At the HSE06 + spin-orbit coupling level, alpha-niobium(IV) oxide (space group I41/a, no. 88) shows an intrinsic carrier density at 900 K of 1.5e+17 per cm³.
At the HSE06 + spin-orbit coupling level, rhombohedral CdGa4As4S (space group R3m, no. 160) shows an intrinsic carrier density at 600 K of 7.8e+13 per cm³ and an intrinsic carrier density at 900 K of 7.3e+15 per cm³.
According to HSE06 + spin-orbit coupling, hexagonal ordered GaSe0.75S0.25 (space group P63mc, no. 186) has an intrinsic carrier density at 900 K of 4.8e+14 per cm³.
At the r²SCAN + spin-orbit coupling level, Sn2SeS (space group Pmn21) (remark: The undoped crystal's own electrons and holes change the coefficient by 10 μV/K or more up to 10¹⁸ per cm³ at 900 K, and the second set's often at heavier doping and lower temperature too. Those values hang on the gap, and on giving electrons and holes the same relaxation time. r2SCAN usually makes a gap too narrow. HSE06 gives these bands a gap of 1.01 eV) shows an intrinsic carrier density at 600 K of 1.2e+16 per cm³ and an intrinsic carrier density at 900 K of 3.7e+17 per cm³.
According to HSE06 + spin-orbit coupling, monoclinic Ag2CdSnTe3S (space group Cm, no. 8) has an intrinsic carrier density at 300 K of 4.7e+13 per cm³, an intrinsic carrier density at 600 K of 4.1e+16 per cm³ and an intrinsic carrier density at 900 K of 6.3e+17 per cm³.
At the r²SCAN + spin-orbit coupling level, monoclinic Ba3Ga2Sb4 (space group C2/m, no. 12) (remark: The undoped crystal's own electrons and holes change the coefficient by 10 μV/K or more up to 10²⁰ per cm³ at 300 K, up to 10²¹ at 600 K and up to 10²¹ at 900 K, and the second set's often at heavier doping and lower temperature too. Those values, of which some even have their sign reversed, hang on the overlap, and on giving electrons and holes the same relaxation time. r2SCAN can close a real gap. HSE06 gives these bands no gap) shows an intrinsic carrier density at 300 K of 1.8e+20 per cm³, an intrinsic carrier density at 600 K of 2.3e+20 per cm³ and an intrinsic carrier density at 900 K of 3.2e+20 per cm³.
According to HSE06 + spin-orbit coupling, tetragonal RbAgF3 (space group I4/mcm, no. 140) has an intrinsic carrier density at 300 K of 1.1e+21 per cm³, an intrinsic carrier density at 600 K of 1.2e+21 per cm³ and an intrinsic carrier density at 900 K of 1.2e+21 per cm³.
At the DFT-HSE06 level, TmSb (space group Fm-3m) shows an intrinsic carrier density at 300 K of 4.3e+20 per cm³, an intrinsic carrier density at 600 K of 4.4e+20 per cm³ and an intrinsic carrier density at 900 K of 4.6e+20 per cm³.